* TaMo5 (Cmmm), +2% biaxial strain parallel to (001): PBEsol frequency of the lowest Γ-point optical mode (negative values denote imaginary frequencies) 155.4 1/cm
* LaNiCuGa (R3m), uniaxial [1-100] strain of -1.5%: MACE-MPA-0 (machine-learned potential) frequency of the lowest Γ-point optical mode (negative values denote imaginary frequencies) 71.23 1/cm
* Tl2Ga2Se3Te (R3m), +2.4% biaxial strain parallel to (0001): PET-OMat-S+D3(BJ) (machine-learned potential) frequency of the lowest Γ-point optical mode (negative values denote imaginary frequencies) 19.78 1/cm
* Cs2TlCl3 (Immm), -0.75% biaxial strain parallel to (001): r2SCAN frequency of the lowest Γ-point optical mode (negative values denote imaginary frequencies) -44.30 1/cm
* zinc selenide (P63mc), uniaxial [11-20] strain of -2.4%: PBEsol frequency of the lowest Γ-point optical mode (negative values denote imaginary frequencies) 20.31 1/cm
* CdHg2In3Sb3S3 (Cm): PBEsol frequency of the lowest Γ-point optical mode (negative values denote imaginary frequencies) 21.43 1/cm
* Au2AsPSe8 (C2): PBEsol frequency of the lowest Γ-point optical mode (negative values denote imaginary frequencies) -36.17 1/cm
* Mo2TiSi3 (Amm2), uniaxial [010] strain of +0.75%: PBEsol frequency of the lowest Γ-point optical mode (negative values denote imaginary frequencies) 98.58 1/cm
* Nb7Pt (P4/mmm): MACE-MPA-0 (machine-learned potential) frequency of the lowest Γ-point optical mode (negative values denote imaginary frequencies) 71.17 1/cm
* La4O (Pm-3m): HSE06 frequency of the lowest Γ-point optical mode (negative values denote imaginary frequencies) 74.55 1/cm
* BiPTe2I2 (Pm): PET-OMat-S+D3(BJ) (machine-learned potential) frequency of the lowest Γ-point optical mode (negative values denote imaginary frequencies) 43.88 1/cm
* KLiSO4 (F-43m): SevenNet-0 (machine-learned potential) frequency of the lowest Γ-point optical mode (negative values denote imaginary frequencies) -116.1 1/cm